Computed values

r²SCAN gives langasite-type La3Ga5HfO14 a one-dimensional rms displacement of La atoms at 0 K of 0.035 Å, a one-dimensional rms displacement of Ga atoms at 0 K of 0.038 Å, a one-dimensional rms displacement of Hf atoms at 0 K of 0.029 Å and a one-dimensional rms displacement of O atoms at 0 K of 0.059 Å.

HSE predicts that RbTlIn2ICl3 in Pm has a S-wave velocity of the polycrystalline material of 0.878 km/s and a Debye temperature from elastic wave velocities of 86.59 K.

r2SCAN+rVV10 gives K6CoSe4 in P6_3mc a linear pressure coefficient of E_g of 42.0 meV/GPa, a computed V(dE_g/dV) of -0.96 eV, a computed volume deformation potential of the minimum direct band gap of -1.00 eV, a fractional change in magnetic moment per fractional change in volume of 0.03 and an inverse volume compressibility of 22.8 GPa.

r²SCAN gives IrGe2 in C2/m a 44 component of the elastic stiffness tensor in Voigt notation of 87.2 GPa, a 55 component of the elastic stiffness tensor in Voigt notation of 91.7 GPa, a 66 component of the elastic stiffness tensor in Voigt notation of 83.2 GPa, a 15 component of the elastic stiffness tensor in Voigt notation of -1.4 GPa, a 25 component of the elastic stiffness tensor in Voigt notation of -1.6 GPa and a 35 component of the elastic stiffness tensor in Voigt notation of 9.6 GPa.